DFT results

Compound, Symmetry, Theory, Result
monoclinic CeTaO4, -, r2SCAN+U, mean electron mass 1.40 electron masses
C24H22N4O6, P-1, r2SCAN+rVV10, bulk over shear modulus 2.32; longitudinal sound speed 4.17 km/s; transverse sound speed 2.18 km/s; mean sound speed 2.44 km/s; Debye temperature 350 K; minimum lattice thermal conductivity 1.1 W/(m K)
Cu4PbP10, R3m, r2SCAN, energy of formation -0.18 eV per atom
Na2S·5H2O, Cmcm, r2SCAN+rVV10, isochoric specific heat at 298 K 1.46 J/(g K)